tetragonal Sr2ZnN2 (I4/mmm, tetragonal) | DFT (PBEsol) | unit cell volume (Z = 2): 186.1 Å³
trigonal CaHfMoO6 (P312, trigonal) | PET-OMat-S (machine-learned potential) | unit cell volume: 123.1 Å³ | number of formula units Z: 1
tetragonal ordered Hf0.5Zr0.5Hg (P4mm, tetragonal) | r2SCAN+SOC | unit cell volume: 84.89 Å³ | number of atoms in the cell: 4
monoclinic La2LuAlO6 (C2/m, monoclinic) | MACE-MPA-0+D3(BJ) (machine-learned potential) | unit cell volume (Z = 2): 251.0 Å³ | volume per atom: 12.55 Å³
tetragonal Pt4NiCd (P4/mmm, tetragonal) | r2SCAN meta-GGA | conventional cell volume: 90.51 Å³ | number of formula units Z: 1
cubic NaPbI3 (Pm-3m, cubic) | DFT (PBE) | cell volume (5 atoms): 257.2 Å³ | volume per atom: 51.45 Å³
tetragonal LaCoSb2 (P4/nmm, tetragonal) | r2SCAN meta-GGA | conventional cell volume: 197.8 Å³ | number of formula units Z: 2
chalcopyrite MgSiP2 | vdW-DF2 | unit-cell volume: 352.2 Å³ | number of atoms in the cell: 16 | volume per atom: 22.01 Å³
hexagonal CuBe3Al2 (P63/mmc, hexagonal) | r2SCAN meta-GGA | volume of the unit cell (12 atoms): 130.1 Å³ | volume per atom: 10.84 Å³
tetragonal Sr2HfRuO6 (I4/m, tetragonal) | DFT (PBEsol) | unit-cell volume (Z = 2): 253.8 Å³
triclinic C8H6BrN (P-1, triclinic) | r2SCAN+D3(BJ) | unit-cell volume: 366.1 Å³ | number of atoms in the cell: 32 | volume per atom: 11.44 Å³
fcc Co | r2SCAN meta-GGA | unit cell volume: 43.41 Å³ | number of atoms in the cell: 4
rhombohedral InGa5B2P8 (R3m, rhombohedral) | r2SCAN meta-GGA | unit cell volume (hexagonal axes): 899.7 Å³ | number of atoms in the cell: 48
trigonal Bi3Te2Se (P3m1, trigonal) | GFN1-xTB (tight binding) | volume of the conventional unit cell (12 atoms): 353.6 Å³
monoclinic SnZnSeTe (Cc, monoclinic) | DFT (PBEsol) | cell volume (16 atoms): 434.7 Å³
ZrNiP8 (P-31c) | r2SCAN meta-GGA | unit-cell volume: 324.4 Å³ | number of atoms in the cell: 20
ScZnGaGe (Pmmm) | r2SCAN meta-GGA | unit-cell volume (4 atoms): 67.07 Å³ | volume per atom: 16.77 Å³
monoclinic AgGeSb2 (Pm, monoclinic) | r2SCAN+rVV10 | unit cell volume (80 atoms): 2054 Å³
hexagonal Cr4NiGaC2 (P-6m2, hexagonal) | SevenNet-0 (machine-learned potential) | unit-cell volume (Z = 1): 85.61 Å³ | volume per atom: 10.70 Å³
trigonal GaAlCO (P3m1, trigonal) | MACE-MPA-0 (machine-learned potential) | cell volume V (Z = 1): 49.62 Å³
orthorhombic TaNbNi (Ima2, orthorhombic) | HISS | unit cell volume: 184.3 Å³ | number of atoms in the cell: 12
triclinic Na2InVBr6 (P1, triclinic) | r2SCAN+U+rVV10 | unit cell volume: 294.6 Å³ | number of atoms in the cell: 10
TlBiTe2 (R-3m) | vdW-DF2 | cell volume (hexagonal axes): 484.2 Å³ | number of atoms in the cell: 12 | volume per atom: 40.35 Å³
tetragonal CdHgZn2Se4 (P-42m, tetragonal) | HSE06 hybrid DFT | unit-cell volume (8 atoms): 208.3 Å³
monoclinic BiPTe2I2 (Pm, monoclinic) | rVV10 | unit cell volume (Z = 1): 214.8 Å³ | volume per atom: 35.80 Å³
tetragonal AgZnInSe3 (I-42d, tetragonal) | r2SCAN+rVV10 | unit cell volume (48 atoms): 1236 Å³
tetragonal LaRh2Ge7 (P4mm, tetragonal) | r2SCAN meta-GGA | cell volume: 407.0 Å³ | number of atoms in the cell: 20
rhombohedral Pt2Pb5 (R-3m, rhombohedral) | PET-OMAD-S (machine-learned potential) | unit cell volume (hexagonal axes): 558.7 Å³ | number of formula units Z: 3
orthorhombic NbMoAs2 (Imm2, orthorhombic) | r2SCAN-L | unit cell volume (Z = 2): 136.4 Å³ | volume per atom: 17.05 Å³
CaCo2S4 (Fd-3m) | SCAN | conventional cell volume (56 atoms): 1033 Å³ | volume per atom: 18.45 Å³
Cd2Zn2Se3Te (R3m) | r2SCAN meta-GGA | unit cell volume (hexagonal axes): 653.5 Å³ | number of atoms in the cell: 24
Co2PtPd2Si5 (P4mm) | DFT (PBEsol) | volume of the unit cell: 125.2 Å³ | number of formula units Z: 1 | volume per atom: 12.52 Å³